Simulation summary

r²SCAN run on LaMg2Ga [Cmcm] finished: mean atoms-in-molecules (AIM) charge on La = 1.12 e, mean atoms-in-molecules (AIM) charge on Ga = -2.89 e
r2SCAN+rVV10 run on CsRb2InAs2 [Ibam] finished: mean atoms-in-molecules (AIM) charge on Cs = 0.66 e, mean atoms-in-molecules (AIM) charge on Rb = 0.74 e, mean atoms-in-molecules (AIM) charge on In = 0.63 e, mean atoms-in-molecules (AIM) charge on As = -1.38 e
r²SCAN run on LiRhCu6 [P-6m2] finished: mean atoms-in-molecules (AIM) charge on Li = 0.85 e, mean atoms-in-molecules (AIM) charge on Rh = -0.48 e, mean atoms-in-molecules (AIM) charge on Cu = -0.06 e
r²SCAN run on L21 Co2HfSn finished: mean atoms-in-molecules (AIM) charge on Co = -0.67 e, mean atoms-in-molecules (AIM) charge on Hf = 1.47 e, mean atoms-in-molecules (AIM) charge on Sn = -0.12 e
r²SCAN run on Tb3Ni13B2 [P6/mmm] finished: mean atoms-in-molecules (AIM) charge on Tb = 1.59 e, mean atoms-in-molecules (AIM) charge on Ni = -0.32 e, mean atoms-in-molecules (AIM) charge on B = -0.33 e
r²SCAN run on Na2Ca3Si3O10 [C2/c] finished: mean atoms-in-molecules (AIM) charge on Na = 0.88 e, mean atoms-in-molecules (AIM) charge on Ca = 1.63 e, mean atoms-in-molecules (AIM) charge on Si = 3.30 e, mean atoms-in-molecules (AIM) charge on O = -1.65 e
r²SCAN run on VRhIr2 [Ama2] finished: mean atoms-in-molecules (AIM) charge on V = 1.36 e, mean atoms-in-molecules (AIM) charge on Rh = -0.28 e, mean atoms-in-molecules (AIM) charge on Ir = -0.54 e
r²SCAN run on YTa2Ru3 [P4/mmm] finished: mean atoms-in-molecules (AIM) charge on Y = 1.50 e, mean atoms-in-molecules (AIM) charge on Ta = 1.31 e, mean atoms-in-molecules (AIM) charge on Ru = -1.37 e